First-principles data

crystal & space group & theory & computed difference between the direct and fundamental G0W0 band gaps without excitonic effects [eV] \\
\hline
monoclinic HgAg₂GeSe₃S & Cm, monoclinic & G0W0@r²SCAN & 0.00 \\